BiSbSTe2 (R3m), 2D slab, 3 layers thick
functional: LDA
cleaving energy: 0.49 J/m2

Be2Zn3S3Se2 (R3m)
functional: WC
wavenumber of the lowest-lying optical phonon at the Brillouin zone centre (negative if imaginary): 47.42 cm⁻¹

ordered Cs0.75Rb0.25H (Pm-3m)
functional: PBEsol
bulk modulus K: 11 GPa

IrCuIn2 (P4/mmm)
functional: r²SCAN+SOC
density of states within about 0.2 eV of the Fermi energy: 0.507 states/eV per atom
Fermi-surface average of vF: 4.347 10⁵ m/s

KBP2O7 (P-1)
functional: r2SCAN
high-frequency dielectric constant: 2.21

MoCo2Ag (P4/mmm)
functional: PBEsol
formation enthalpy: 0.42 eV/atom

beta-sodium metaaluminate
functional: r2SCAN
high-frequency dielectric constant: 2.49
frequency of the lowest-lying optical mode: 128 cm⁻¹
highest Γ-point phonon frequency including LO–TO splitting: 922 cm⁻¹
reciprocal effective permittivity for polarons (1/ε∞ − 1/ε0): 0.220

defect chalcopyrite cadmium gallium telluride
functional: PET-OMAD-S (machine-learned potential)
bulk modulus K: 29 GPa